Simulation summary

compound	space group	method	remark	result
C10H7NS	P-1	r2SCAN+rVV10	-	C45 -3.8 GPa; C46 -1.2 GPa; C56 2.2 GPa
HfZrO	P21/c	DFT-r2SCAN	-	C44 109 GPa; C55 96.7 GPa; C66 116 GPa; C15 5.9 GPa; C25 -1.2 GPa; C35 -6.5 GPa
PtGe2	P-1	DFT-r2SCAN	-	C44 60.0 GPa; C55 52.2 GPa; C66 42.7 GPa; C14 -11.5 GPa; C15 27.4 GPa; C16 -18.6 GPa
Mg8Sn2Si	C2/m	DFT-r2SCAN	-	C46 0.3 GPa
VCoPd	C2/m	DFT-r2SCAN	-	C44 112 GPa; C55 73.0 GPa; C66 98.1 GPa; C15 -14.1 GPa; C25 -8.4 GPa; C35 19.6 GPa
Mg3Cu2Ga4	C2/m	DFT-r2SCAN	-	C46 -17.4 GPa
C22H24Er2O16	P-1	r2SCAN+rVV10	-	C45 2.1 GPa; C46 0.5 GPa; C56 -0.7 GPa
Pt4Cu3Sn	I4/mmm	DFT-r2SCAN	-	C11 281 GPa; C12 160 GPa; C13 184 GPa; C33 243 GPa; C44 83.8 GPa; C66 87.0 GPa
Co3MnSe4	P-43m	DFT-r2SCAN	-	C11 61.3 GPa; C12 17.7 GPa; C44 25.2 GPa
La4CBiSb	Cmcm	r2SCAN+rVV10	-	C11 92.2 GPa; C12 49.6 GPa; C13 22.6 GPa; C22 89.5 GPa; C23 48.7 GPa; C33 96.2 GPa
Zr2Cr2Si2C	C2/m	DFT-r2SCAN	-	C11 285 GPa; C12 106 GPa; C13 76.6 GPa; C22 233 GPa; C23 125 GPa; C33 281 GPa
C6H4AgN3O3	P-1	r2SCAN+rVV10	-	C44 32.5 GPa; C55 19.5 GPa; C66 18.5 GPa; C14 -4.2 GPa; C15 16.0 GPa; C16 -7.4 GPa
Sc5SbTe4	Immm	r2SCAN+rVV10	-	C44 20.9 GPa; C55 74.2 GPa; C66 21.4 GPa
SnN2F2	Cm	r2SCAN+rVV10	-	C44 3.4 GPa; C55 4.2 GPa; C66 5.1 GPa; C15 -0.3 GPa; C25 -0.2 GPa; C35 -0.2 GPa
Pd2CrO6	P-1	r2SCAN+rVV10	-	C11 321 GPa; C12 52.2 GPa; C13 72.3 GPa; C22 104 GPa; C23 93.4 GPa; C33 155 GPa
BaYAgSeS2	Cmcm	r2SCAN+rVV10	elastically unstable	C44 -4.1 GPa; C55 28.6 GPa; C66 41.4 GPa
Hf3NiPd2GaAl2	Amm2	DFT-r2SCAN	-	C11 206 GPa; C12 128 GPa; C13 127 GPa; C22 254 GPa; C23 94.5 GPa; C33 255 GPa
Sc2NiIrIn4	Amm2	DFT-r2SCAN	-	C44 33.6 GPa; C55 53.8 GPa; C66 77.2 GPa
LiBeN	P2_1/c	DFT-r2SCAN	-	C46 -40.2 GPa
X1-Nd2SiO5	-	DFT-r2SCAN	-	C46 11.4 GPa
Mg3ZnAl	C2/m	DFT-r2SCAN	-	C55 24.2 GPa; C66 29.2 GPa; C15 -4.6 GPa; C25 -2.9 GPa
Sr3LaPd4	P4/mmm	DFT-r2SCAN	-	C11 88.9 GPa; C12 31.2 GPa; C13 28.6 GPa; C33 86.6 GPa; C44 15.3 GPa; C66 18.2 GPa
Mn(VO)2(PO4)2	P2_1/c	r2SCAN+U	-	C11 263 GPa; C12 71.4 GPa; C13 65.2 GPa; C22 162 GPa; C23 66.7 GPa; C33 104 GPa
Ba3Ti2MoO9	C2/m	r2SCAN+U	-	C11 307 GPa; C12 101 GPa; C13 114 GPa; C22 335 GPa; C23 95.6 GPa; C33 321 GPa